First-principles data

NbV₃ (P4/mmm)
functional: SevenNet-l3i5 (machine-learned potential)
stiffness matrix element C44: 33.12 GPa
Voigt-Reuss-Hill Poisson ratio ν_VRH: 0.395
longitudinal acoustic velocity (polycrystalline average): 5.828 km/s
aggregate shear-wave velocity VS: 2.431 km/s
Debye temperature from elastic constants: 333.5 K
experimental value: Nb0.25V0.75 (alloy, Im-3m): Debye temperature 319 K (calorimetric)

NpInCuSe₃ (Cmcm)
functional: r2SCAN+rVV10 shifted to the HSE06 gap
calculated optical absorption onset relative to Eg: 0.25 eV
threshold energy for direct absorption of 10 per micrometer: 1.71 eV
coefficient of direct absorption for 589 nm light: 21 per μm
ideal solar conversion efficiency of a 0.5 micron thick PV cell without phonon-assisted absorption: 23.1 %

Sn₃In₄O₁₂ (P1)
functional: DFT-r2SCAN
remark: signs depend on the cell's orientation
EO coefficient r31: 0.17 pm/V
EO coefficient r51: -0.16 pm/V
EO coefficient r52: 0.15 pm/V
EO coefficient r41: 0.12 pm/V
EO coefficient r63: 0.11 pm/V
EO coefficient r53: -0.10 pm/V

ordered Cs₀.₅Na₀.₅O (P6₃/mmc)
functional: r2SCANh
calculated E_gap: 2.96 eV

Ti₅La₄Te₃O₂₄ (P1)
functional: DFT-r2SCAN
dNN(Ti–O): 1.75 Å
dNN(Te–O): 1.89 Å
dNN(La–O): 2.35 Å

CdS₀.₁Te₀.₉ (P6₃mc), statistically disordered mixed crystal
functional: r2SCAN+rVV10
mixing enthalpy ΔH_mix: 9.4 meV atom⁻¹
interaction parameter Ω: 0.209 eV per shared site
density ρ: 5.71 g/cm3
relative volume of mixing ΔV_mix/V_Vegard: -0.2 %

AlYBa₂O₅ (P2₁/c), at T = 300 K
functional: DFT-r2SCAN
phononic part of the thermal conductivity: 1.9 W/m-K
lattice thermal conductivity without isotope scattering: 1.9 W/m-K
lattice contribution to the thermal conductivity with 100 nm grains: 1.6 W/m-K
thermal diffusivity of the lattice: 0.93 mm²/s
volumetric heat capacity at constant volume: 2.09 MJ/(m³ K)
heat-capacity-weighted anharmonic phonon linewidth as a percentage of frequency: 3.5

AlNiCe (P6̄2m)
functional: DFT-r2SCAN
remark: metallic, and in good metals electrons carry most of the heat
K/G: 2.29
longitudinal acoustic velocity: 4.74 km/s
transverse speed of sound: 2.49 km/s
vm: 2.78 km/s
θD: 315 K
minimum phonon thermal conductivity: 0.78 W/m-K

Co₄Fe₅Ge (C2/m)
functional: DFT-r2SCAN
single-crystal elastic constant C46: -23.0 GPa

ordered Hf₀.₇₅Zr₀.₂₅Pt (Pm)
functional: DFT-r2SCAN
5d-projected electron count per Hf site in the occupied bands: 2.9
mean energy of the filled hafnium 5d states measured from the Fermi level: -2.97 eV
4d-projected electron count per Zr site in the occupied bands: 3.0
mean energy of the filled zirconium 4d states measured from the Fermi level: -2.77 eV
5d-projected electron count per Pt site in the occupied bands: 8.8
mean energy of the filled platinum 5d states measured from the Fermi level: -4.19 eV

BiSnIn₂Pd (P3m1), constrained to the CuIn₂SnBi lattice
functional: LDA (VWN)
mean density of states in a window of roughly ±0.2 eV centred on EF: 0.454 states/eV per atom

RhCuLa₂O₆ (R3̄), at T = 300 K
functional: DFT-r2SCAN
frequency at 50% cumulative lattice thermal conductivity for 100 nm grains: 64 cm-1
frequency at 90% cumulative lattice thermal conductivity for 100 nm grains: 266 cm-1

Ir₄RhY₂Ge₃ (P4̄m2)
functional: DFT-r2SCAN
average QTAIM atomic volume of Y: 14.8 Å3
average QTAIM atomic volume of Rh: 17.1 Å3
average QTAIM atomic volume of Ir: 21.8 Å3
average QTAIM atomic volume of Ge: 14.3 Å3

BaIrF6 (R-3m)
functional: DFT-r2SCAN
calculated E_gap: 0.00 eV

CaGe₂P₂ (R3̄m), +1.6% equibiaxial strain in (0001), other strain components zero
functional: DFT-r2SCAN
mean density of states in a window of roughly ±0.2 eV centred on EF: 0.058 states/eV per atom
elastic strain energy: 5.259 meV atom⁻¹
direction-averaged in-plane stress σip (positive for tension): 2.633 GPa

AlMg₂AgS₄ (I4̄2m), conduction electrons
functional: r2SCAN + spin-orbit coupling
maximum power factor per unit relaxation time (PF/τ) at 300 K: 2.1 ×10¹⁰ W/(m K² s)
maximum power factor per unit relaxation time (PF/τ) at 600 K: 6.3 ×10¹⁰ W/(m K² s)
maximum power factor per unit relaxation time (PF/τ) at 900 K: 15 ×10¹⁰ W/(m K² s)

Ti₂Zr₂C₃ (R3̄m)
functional: DFT-r2SCAN
mean density of states in a window of roughly ±0.2 eV centred on EF: 0.654 states/eV per atom

C₈H₂₄AsGaSi₂ (P1̄)
functional: DFT-HSE06
calculated minimum vertical gap between the valence and conduction bands: 5.06 eV
calculated SOC-corrected band gap: 5.05 eV

Zn₃CaSe₃Te (R3m)
functional: DFT-HSE06
calculated E_gap: 1.74 eV

C₈H₈Br₂N₂OSTe (P1̄)
functional: r2SCAN+rVV10
ΔE_hull: 396 meV atom⁻¹
atomisation energy per atom: 4.41 eV per atom
density ρ: 2.68 g/cm3
spin-orbit-corrected formation energy per atom: -0.006 eV per atom

Ga₂Zn₂La₂Sr (R3̄m)
functional: DFT-r2SCAN
strontium electric field gradient (Vzz): -2.34 ×10²¹ V/m²
strontium electric field gradient (EFG) asymmetry parameter: 0.00
Sr quadrupolar coupling magnitude: 17.3 MHz
highest pure quadrupole resonance frequency of strontium: 2.88 MHz
lanthanum electric field gradient (Vzz): 2.54 ×10²¹ V/m²
lanthanum electric field gradient (EFG) asymmetry parameter: 0.00

C₄H₈Cl₃MoO₂ (P1̄)
functional: r2SCAN+rVV10 shifted to the HSE06 gap
refractive index n at 38° from [100] (λ = 589 nm): 1.81
index of refraction at 589 nm for light polarized 39° from the c-axis: 1.85
RI at 589 nm (vibration direction 50° from b): 1.91

Sr2Rh4SbAs3 (P-4m2)
functional: DFT-r2SCAN
Sr 4d contribution to N(EF) in states per eV per Sr atom: 0.34
Rh 4d contribution to N(EF) in states per eV per Rh atom: 0.63
Sb 5s contribution to N(EF) in states per eV per Sb atom: 0.075
Sb 5p contribution to N(EF) in states per eV per Sb atom: 0.37
As 4s contribution to N(EF) in states per eV per As atom: 0.052
As 4p contribution to N(EF) in states per eV per As atom: 0.36

C₄H₆N₂Te₂Ge (Pmmn), at 4 GPa
functional: vdW-DF3-opt1
calculated E_gap: 1.86 eV